Simulation summary

SnPb2CGe2 (No. 119) by SevenNet-0 (machine-learned potential) (remark: doubtful: it relaxed to a cell whose proportions differ from the given one's by over 8%) => heat of formation 0.7 eV per atom
Ba2CeSnO6 (Fm-3m) by DFT-r2SCAN => heat of formation -3.0 eV per atom
AgAu5Cu (No. 44) by PET-OMat-S (machine-learned potential) => heat of formation 0.0 eV per atom
Fe3Al2Si4 (No. 63) by BEEF-vdW, with its ensemble's spread => heat of formation -0.4 eV per atom
La12Ru2Pt5 (No. 12) by DFT-r2SCAN => heat of formation -0.8 eV per atom
MgZn2S2Te (No. 44) by DFT (LDA) (remark: doubtful: it includes the strain energy of another functional's geometry) => heat of formation -0.8 eV per atom
Sc2Zn3Ga3 (No. 47) by DFT-r2SCAN => heat of formation -0.5 eV per atom
Mn2IrSn (No. 216) by DFT-PBEsol (remark: not the ground state) => heat of formation 0.1 eV per atom
Ni7Ge2Si2 (No. 156) by MACE-MPA-0 (machine-learned potential) => heat of formation -0.3 eV per atom
Na4CeNp3S8 (No. 166) by DFT-r2SCAN => heat of formation -2.0 eV per atom
Ba2PtNiO6 (No. 225) by WC (remark: doubtful: it includes the strain energy of another functional's geometry) => heat of formation -1.5 eV per atom
Sb2SiO5 (No. 36) by DFT-HSE06 (remark: doubtful: it relaxed to a cell whose proportions differ from the given one's by over 8%) => heat of formation -1.8 eV per atom